Computed values

[rSCAN] FeTi2Ga2 in P4/mbm (remark: another spin order may be lower): magnetic moment = 1.21 μB/formula unit
[r2SCAN+rVV10] Hg3GeI2 in Cmce: magnetic moment = 0.00 μB/formula unit
[r2SCAN] MgZrAs2 in I41/amd: magnetic moment = 0.00 μB/formula unit
[r2SCAN] Ti2Ru in P-3m1 (remark: another spin order may be lower): magnetic moment = 1.28 μB/formula unit